- SnGeO in P63mc: r2SCAN+rVV10 volume of the conventional unit cell 155.0 Å³, number of formula units Z 2, volume per atom 25.84 Å³
- Ta5Ni2 in I4/mmm: r2SCAN+rVV10 cell volume 220.4 Å³, number of atoms in the cell 14
- Pd6AlGe in P4/mmm: DFT (r2SCAN) volume of the conventional unit cell (Z = 1) 117.1 Å³
- TaV3Si2C2 in P3m1: DFT-PBEsol unit cell volume (Z = 1) 93.45 Å³, volume per atom 11.68 Å³
- SiGe7 in I-42m: hybrid DFT (HSE06) unit-cell volume 360.9 Å³, number of formula units Z 2
- Si5C4Ge in R3m: PET-OMAD-S (machine-learned potential) unit cell volume (hexagonal axes) 371.0 Å³, number of formula units Z 3
- Sr2TiSiO6 in Fm-3m: hybrid DFT (HSE06) unit cell volume (40 atoms) 427.2 Å³
- Cd6MgS7 in R3m: PET-MAD-S 1.6 (machine-learned potential) unit cell volume (hexagonal axes, 42 atoms) 1049 Å³, volume per atom 24.98 Å³
- SnSTe in F-43m: TM volume of the conventional unit cell 1340 Å³, number of atoms in the cell 48, volume per atom 27.91 Å³
- AuGaTe in R3m: DFT (r2SCAN) volume of the unit cell (hexagonal axes) 274.6 Å³, number of formula units Z 3
- Ru3Ni in P-6m2: r2SCAN+rVV10 unit cell volume 51.13 Å³, number of atoms in the cell 4
- ordered Hf0.75Zr0.25Se2 in I-42m: DFT-PBEsol unit cell volume 555.3 Å³, number of atoms in the cell 24, volume per atom 23.14 Å³
- Fe2CoPt2Ni in P4mm: DFT (r2SCAN) cell volume V 77.58 Å³, number of formula units Z 1, volume per atom 12.93 Å³
- LaAu3Si2 in C2/m: DFT (r2SCAN) cell volume V 473.8 Å³, number of formula units Z 4
- GaMoSbSe5 in P-3: r2SCAN+rVV10 unit cell volume 1559 Å³, number of formula units Z 8
- GaAlO3 in Imma: SevenNet-0 (machine-learned potential) unit-cell volume (Z = 4) 187.6 Å³